Computed values

At the DFT (r2SCAN) level, orthorhombic Al3As2N in #36 shows a mean separation ⟨d⟩ between arsenic and its 4 closest neighbors of 2.448 Å.